Calculated properties

Na<sub>2</sub>KBO<sub>3</sub> in Pmmn, Ba substitutional on K / r2SCAN with HSE06 band edges / transition level ε(1+/0) measured from the VBM: 4.51 eV / transition level ε(1+/0) measured down from the CBM: 0.17 eV
Ru<sub>3</sub>MoTaTi in P3m1 / PET-MAD-S 1.6 (machine-learned potential) / min. optical phonon freq. at Γ (imag. as negative): 107.4 cm-1
Ga2In2Te5Se in P1 / PET-OMat-S (machine-learned potential) (remark: without LO-TO splitting) / ω<sub>max</sub>(Γ): 212 cm-1
Sn<sub>2</sub>ZnMgSr in P4/nmm / r2SCAN meta-GGA / principal EFG component V<sub>zz</sub> at the Sr site: 1.92 ×10²¹ V/m² / Sr-site field-gradient asymmetry parameter: 0.00 / absolute value of the nuclear quadrupole coupling constant of strontium: 14.2 MHz / highest nuclear quadrupole resonance frequency of strontium: 2.36 MHz / principal EFG component V<sub>zz</sub> at the Mg site: -0.42 ×10²¹ V/m² / Mg-site field-gradient asymmetry parameter: 0.00
Ca<sub>2</sub>SiF<sub>8</sub> in C2/m / r2SCAN meta-GGA / E<sub>f</sub>: -3.88 eV per atom
NbPd<sub>3</sub>(001) on top of argon(100) / r2SCAN+rVV10 / shortest film–substrate distance: 3.35 Å / interface dipole: 0.448 eV
Y<sub>2</sub>TeS<sub>2</sub> in Immm / r2SCAN+rVV10 / electron effective mass: 0.50 m_0
bixbyite Sc<sub>2</sub>O<sub>3</sub>, Mg<sub>i</sub> diffusion, doubly positive / CCSD(T) embedded in RPA+ (remark: 1 of the search's elastic bands or relaxations gave no result, which could hide a lower path; this method missed its lab check) / 3D migration barrier: 1.62 eV
PbZn<sub>2</sub>GeAs<sub>4</sub> in I-4 / HSE06 hybrid DFT / calculated energy band gap: 0.31 eV
tetragonal Ruddlesden-Popper Hf<sub>2</sub>Sr<sub>3</sub>O<sub>7</sub> / r2SCAN meta-GGA / high-frequency dielectric constant ε<sub>∞</sub>: 3.89 / ε<sub>ion</sub>: 101 / real part of the refractive index: 1.97 / linear birefringence: 0.011 / reflectance in the transparent region below the gap: 0.107 / electronic contribution to the polarizability: 20.7 Å³ per formula unit
SrMgAu2Ge2 in P-3m1 / r2SCAN meta-GGA / strontium 4d density of states at the Fermi energy per eV per strontium atom: 0.46 / gold 5d density of states at the Fermi energy per eV per gold atom: 0.11 / germanium 4s density of states at the Fermi energy per eV per germanium atom: 0.025 / germanium 4p density of states at the Fermi energy per eV per germanium atom: 0.56
Pd<sub>2</sub>Y<sub>2</sub>Ge in Immm / GGA-PBEsol / volume: 20.0 Å3/atom